PBEsol's harmonic phonons, and in part a learned potential's expansion of a structure that it relaxed and DFT didn't run on rock-salt KCl in Fm-3m finished: zero-point shift of the gap = -349 meV, shift of the gap at 300 K from the static crystal's = -758 meV, change of the gap with temperature near 300 K = -1.905 meV/K
PBEsol's harmonic phonons, and in part a learned potential's expansion of a structure that it relaxed and DFT didn't run on antifluorite K2S finished: zero-point shift of the gap = -259 meV, shift of the gap at 300 K from the static crystal's = -475 meV, change of the gap with temperature near 300 K = -1.033 meV/K